tetragonal barium indium oxide (P4/mmm) / HSE06 + spin-orbit coupling / undoped Seebeck coefficient at 900 K -377 μV K⁻¹
orthorhombic PdGeS (Pca2$_1$) / r2SCAN + spin-orbit coupling (remark: The undoped crystal's own electrons and holes change the coefficient by 10 μV/K or more up to 10¹⁸ per cm³ at 300 K, up to 10¹⁹ at 600 K and up to 10²⁰ at 900 K, and the second set's often at heavier doping and lower temperature too. Those values, of which some even have their sign reversed, hang on the gap, and on giving electrons and holes the same relaxation time. r2SCAN usually makes a gap too narrow. HSE06 gives these bands a gap of 0.46 eV) / undoped Seebeck coefficient at 300 K -220 μV K⁻¹ / undoped Seebeck coefficient at 600 K -128 μV K⁻¹ / undoped Seebeck coefficient at 900 K -93 μV K⁻¹
monoclinic palladium disulfide (C2/m) / HSE06 + spin-orbit coupling / undoped Seebeck coefficient at 600 K -144 μV K⁻¹ / undoped Seebeck coefficient at 900 K -118 μV K⁻¹
tetragonal Be$_2$SnGeP$_4$ (I$\bar{4}$) / HSE06 + spin-orbit coupling / Seebeck tensor component S$_{aa}$ at 900 K without doping -27 μV K⁻¹ / intrinsic S$_{cc}$(900 K) 552 μV K⁻¹
Ba4Sn2O (P21/m) / r2SCAN + spin-orbit coupling (remark: The undoped crystal's own electrons and holes change the coefficient by 10 μV/K or more up to 10²⁰ per cm³ at 300 K, up to 10²⁰ at 600 K and up to 10²⁰ at 900 K, and the second set's often at heavier doping and lower temperature too. Those values, of which some even have their sign reversed, hang on the overlap, and on giving electrons and holes the same relaxation time. r2SCAN can close a real gap. HSE06 gives these bands no gap) / Seebeck coefficient α without doping (third most conductive axis, T = 300 K) -36 μV K⁻¹ / Seebeck coefficient α without doping (third most conductive axis, T = 600 K) -87 μV K⁻¹ / Seebeck coefficient α without doping (third most conductive axis, T = 900 K) -119 μV K⁻¹
tetragonal Sr$_5$Bi$_2$OS (P4/mmm) / r2SCAN + spin-orbit coupling (remark: The undoped crystal's own electrons and holes change the coefficient by 10 μV/K or more up to 10¹⁸ per cm³ at 900 K, and the second set's often at heavier doping and lower temperature too. Those values hang on the gap, and on giving electrons and holes the same relaxation time. r2SCAN usually makes a gap too narrow) / Seebeck tensor component S$_{aa}$ at 600 K without doping 181 μV K⁻¹ / Seebeck tensor component S$_{aa}$ at 900 K without doping 133 μV K⁻¹ / intrinsic S$_{cc}$(600 K) -553 μV K⁻¹ / intrinsic S$_{cc}$(900 K) -491 μV K⁻¹
hexagonal ScAuGe (P6$_3$mc) / r2SCAN + spin-orbit coupling (remark: The undoped crystal's own electrons and holes change the coefficient by 10 μV/K or more up to 10²⁰ per cm³ at 300 K, up to 10²⁰ at 600 K and up to 10²⁰ at 900 K, and the second set's often at heavier doping and lower temperature too. Those values, of which some even have their sign reversed, hang on the overlap, and on giving electrons and holes the same relaxation time. r2SCAN can close a real gap. HSE06 gives these bands no gap) / Seebeck tensor component S$_{aa}$ at 300 K without doping 8 μV K⁻¹ / Seebeck tensor component S$_{aa}$ at 600 K without doping 20 μV K⁻¹ / Seebeck tensor component S$_{aa}$ at 900 K without doping 27 μV K⁻¹ / intrinsic S$_{cc}$(300 K) -73 μV K⁻¹ / intrinsic S$_{cc}$(600 K) -67 μV K⁻¹ / intrinsic S$_{cc}$(900 K) -46 μV K⁻¹
hexagonal trisodium bismuthide (P6$_3$/mmc) / r2SCAN + spin-orbit coupling (remark: The undoped crystal's own electrons and holes change the coefficient by 10 μV/K or more up to 10¹⁹ per cm³ at 300 K, up to 10²⁰ at 600 K and up to 10²⁰ at 900 K, and the second set's often at heavier doping and lower temperature too. Those values, of which some even have their sign reversed, hang on the gap, and on giving electrons and holes the same relaxation time. r2SCAN can close a real gap) / undoped Seebeck coefficient at 300 K -41 μV K⁻¹ / undoped Seebeck coefficient at 600 K -52 μV K⁻¹ / undoped Seebeck coefficient at 900 K -57 μV K⁻¹